First-principles data

CaTiO3 (space group R3m) | PET-OMat-S (machine-learned potential) | volume of the unit cell (hexagonal axes, Z = 3) 179.6 Å³ | volume per atom 11.97 Å³
AlHF2 (space group C2) | r2SCAN+rVV10 | volume of the unit cell 316.8 Å³ | number of formula units Z 8
Au2ClF3 (space group C2) | HSE06+D3(BJ) | volume of the unit cell 212.0 Å³ | number of formula units Z 2
Sc2ZrTiCu8 (space group I4/mmm) | DFT-r2SCAN | volume of the unit cell 348.7 Å³ | number of formula units Z 2 | volume per atom 14.53 Å³
LiZn2ScO4 (space group Ama2) | DFT-HSE06 | volume of the unit cell 389.3 Å³ | number of atoms in the cell 32 | volume per atom 12.16 Å³
Cd4HgSe5 (space group I-4m2) | DFT (LDA) | volume of the unit cell 559.5 Å³ | number of formula units Z 2
MgZr3Ti2 (space group P4/mmm) | DFT (LDA) | volume of the unit cell (6 atoms) 118.8 Å³
VNi2Si (space group P2_1/m) | PET-OMAD-S (machine-learned potential) | volume of the unit cell 90.85 Å³ | number of formula units Z 2
Ta3In (space group Pm-3n) | DFT-PBEsol | volume of the unit cell (8 atoms) 145.9 Å³
RbVWBr6 (space group P3m1) | r2SCAN+U+rVV10 | volume of the unit cell (Z = 1) 299.9 Å³ | volume per atom 33.32 Å³
Al3AsSb2 (space group P3m1) | DFT (LDA) | volume of the unit cell 158.0 Å³ | number of atoms in the cell 6
AlV3C2N2 (space group P-6m2) | DFT-PBEsol | volume of the unit cell (Z = 1) 71.29 Å³ | volume per atom 8.912 Å³
KMnP (space group P4/nmm) | PET-OMat-S (machine-learned potential) | volume of the unit cell (6 atoms) 157.3 Å³ | volume per atom 26.21 Å³
RbNaCrO4 (space group P3) | DFT-r2SCAN | volume of the unit cell (Z = 2) 223.9 Å³
AuAl8 (space group I4/mmm) | DFT-PBEsol | volume of the unit cell 290.0 Å³ | number of formula units Z 2
InAl4As4Bi (space group R3m) | PET-MAD-S 1.6+D3(BJ) (machine-learned potential) | volume of the unit cell (hexagonal axes, Z = 3) 759.3 Å³
KBaSrO6I (space group R3) | DFT-PBEsol | volume of the unit cell (hexagonal axes, 30 atoms) 542.3 Å³
LaPt8PbB2 (space group P6/mmm) | DFT-r2SCAN | volume of the unit cell 199.9 Å³ | number of atoms in the cell 12 | volume per atom 16.66 Å³
full-Heusler Rh2MnPb | DFT-r2SCAN | volume of the unit cell (Z = 4) 257.0 Å³
Cs2Li2SSe (space group P4mm) | CAM-B3LYP | volume of the unit cell 168.6 Å³ | number of atoms in the cell 6
Sc3IrGaAl2SnGe (space group Ima2) | DFT-r2SCAN | volume of the unit cell 663.0 Å³ | number of formula units Z 4 | volume per atom 18.42 Å³
Hf3ZrO8 (space group Cmmm) | MACE-MPA-0 (machine-learned potential) | volume of the unit cell 264.5 Å³ | number of formula units Z 2
Na2Si2O5 (space group P4/mmm) | DFT-PBEsol | volume of the unit cell (Z = 1) 87.08 Å³ | volume per atom 9.675 Å³
TlBiSe2 (space group C2/m) | DFT-PBE | volume of the unit cell (Z = 2) 245.7 Å³ | volume per atom 30.71 Å³
ordered Cs1.5Na0.5Se (space group Cmcm) | DFT-r2SCAN | volume of the unit cell (24 atoms) 1090 Å³ | volume per atom 45.43 Å³
Heusler Co2MnSi (space group Fm-3m) | LAK | volume of the unit cell 181.1 Å³ | number of atoms in the cell 16
Mg2C3 (space group C2/m) | DFT (LDA) | volume of the unit cell (10 atoms) 106.7 Å³ | volume per atom 10.67 Å³
BiNbO4 (space group Cmc2_1) | r2SCAN+rVV10 | volume of the unit cell (24 atoms) 326.4 Å³ | volume per atom 13.60 Å³
β-cristobalite SiO2 (space group I-42d) | PET-OMAD-S (machine-learned potential) | volume of the unit cell (Z = 4) 182.9 Å³ | volume per atom 15.24 Å³
TiNbAl4 (space group Amm2) | PET-OMat-S (machine-learned potential) | volume of the unit cell 196.1 Å³ | number of formula units Z 2
Co4AgPd (space group P4/mmm) | EAM (force field) | volume of the unit cell (Z = 1) 77.64 Å³
monoclinic Nb6C5 | DFT-r2SCAN | volume of the unit cell 268.8 Å³ | number of atoms in the cell 22 | volume per atom 12.22 Å³